Calculated properties

When BAl2As2Sb [I-4m2] is calculated with PET-OMAD-S+D3(BJ) (machine-learned potential), the shear modulus (Hill average) is 37.03 GPa, the Young's modulus (Hill average) is 95.76 GPa, the elastic constant C11 is 111.3 GPa, the elastic constant C12 is 51.59 GPa, the elastic constant C13 is 58.67 GPa and the elastic constant C33 is 139.9 GPa. We ran DFT-LDA on osmium (Os) [P6_3/mmc, no. 194] (+2.25% shear strain between [0001] and [1-100]) and found that its density of states within about 0.2 eV of the Fermi level is 0.593 states/eV per atom, its mean Fermi velocity is 8.017 10⁵ m/s, its Drude plasma energy (mean over directions) is 8.640 eV and its resistivity times mean free path, ρλ (mean over directions) is 5.422 10⁻¹⁶ Ω m².